DFT results

orthorhombic lutetium tantalate (Cmcm, orthorhombic) | HSE | calculated minimum direct band gap: 6.077 eV
orthorhombic C₁₂H₁₂CdO₆ (C222₁, orthorhombic) | r2SCAN+rVV10 | C11: 24.3 GPa | C12: 16.6 GPa | C13: 12.5 GPa | C22: 54.5 GPa | C23: 13.7 GPa | C33: 16.1 GPa